First-principles data

When In2 O6 Sr3 (I4/mmm) is calculated with r2SCAN meta-GGA, the E above hull is 81 meV/atom, the cohesive energy Ec is 4.90 eV/atom and the ρ_calc is 5.65 g/cm3.